First-principles data

At the DFT (r2SCAN) level, KCu2Se2 (I4/mmm) shows a colour CIELAB (L*) of 50, a colour CIELAB (a*) of -15, a colour CIELAB (b*) of 14 and a colour CIELAB (C*) of 20. According to PBEsol on HSE06 bands + SOC, positive charge carriers (holes) in CdI2-type zirconium diselenide has a density of states mass of all valleys at 300 K of 0.62 m_e, an effective density of states at 300 K of 1.2 ×10¹⁹ per cm³, a modelled Seebeck coefficient at 1e18 per cm3 at 300 K of 430 μV/K, a modelled highest power factor at 300 K of 9.3 μW/(cm K²), an electronic permittivity of 11.9 and a static permittivity of 64.5. At the HSEsol+SOC level, Al4 Ni1 Ti1 (F222) shows a volume of 14.6 Å³ per atom. At the DFT (r2SCAN) level, Eu2Pt2In (C2/c) shows a bulk modulus of 77 GPa.